First-principles data

SrCaTi2O6 (space group No. 121)
functional: rigid-ion Morse (force field)
unit cell volume: 234.1 Å³
number of formula units Z: 2
volume per atom: 11.70 Å³

CsCaInSe3 (space group No. 63)
functional: PBE
cell volume V: 837.8 Å³
number of atoms in the cell: 24